DFT results

compound, symmetry, system, functional, result
hexagonal Pd2LaCaP2, P63/mmc, -, r2SCAN meta-GGA, absolute value of the nuclear quadrupole coupling constant of lanthanum 6.18 MHz; highest NQR transition frequency for La 1.32 MHz; P-site Vzz -3.81 ×10²¹ V/m²; EFG asymmetry parameter η at the P site 0.00
C13H10N2O4, P-1, -, r2SCAN+rVV10, N 2p orbital occupancy per atom 1.9; centre of gravity of the occupied N 2p states with respect to the top of the valence band -7.58 eV
lakargiite (calcium zirconate), -, Li_Ca, r2SCAN with HSE06 band edges, (-1/0) thermodynamic transition level above the valence band edge 0.95 eV; (-1/0) thermodynamic transition level below the conduction band edge 4.69 eV
tetragonal MoLa2O6, I41/acd, Mo_i, r2SCAN with HSE06 band edges, unpaired electron count at charge -1 1
tetragonal NiPtFe, I4mm, "biaxial ε∥ = +2.4%, (110) plane", DFT-LDA, magnetic moment 1.18 μB/atom
RbY(SeO3)2, Pnma, at 300 K, r2SCAN meta-GGA, intragranular κ_lat along the a axis (grain size 100 nm) 0.62 W/mK; lattice thermal conductivity along the b axis within a single 100 nm grain 1.6 W/mK; grain-interior phonon thermal conductivity parallel to c at 100 nm grain size 0.80 W/mK
orthorhombic ordered Sn0.5Ge0.5O2, Cmmm, -, HSE06 hybrid DFT, computed Eg (direct) 2.97 eV
ZnInGaSe2S2, C2, -, HSE06 hybrid DFT, computed Eg (direct) 2.51 eV; computed band gap with SOC 2.45 eV
Cs2NpCl4F2, I4/mmm, -, r2SCAN+U, magnetic polarization J 0.12 T
tetragonal RhEuSi3 (100) surface, I4mm, t_film = 6.2 Å, DFT (PBEsol), magnetic moment 1.37 μB/atom
rhombohedral yttrium oxybromide, R-3m, in the YOCl lattice, rev-vdW-DF2, bulk modulus B 80 GPa
orthorhombic Al4Co6RhAg5, Fmm2, -, PET-OMat-S (machine-learned potential), volume per atom 14.0 A^3/atom
rhombohedral HgNa4P2, R-3m, -, r2SCAN+rVV10, specific heat cv at 298 K 0.464 kJ/(kg K)
orthorhombic Al5Zr3, Cmcm, -, r2SCAN meta-GGA, G 61.5 GPa; elastic modulus 156 GPa; transverse contraction ratio 0.27; mass per unit volume 4.63 g/cm^3; K 112 GPa; universal anisotropy 0.13
monoclinic PtCuAg2O4, P2/m, -, r2SCAN+U, Cu-site Vzz -5.95 ×10²¹ V/m²; EFG asymmetry parameter η at the Cu site 0.41; absolute value of the nuclear quadrupole coupling constant of copper 31.7 MHz; highest NQR transition frequency for Cu 16.3 MHz
LuTiO3, R-3, -, r2SCAN meta-GGA, bulk modulus B 185 GPa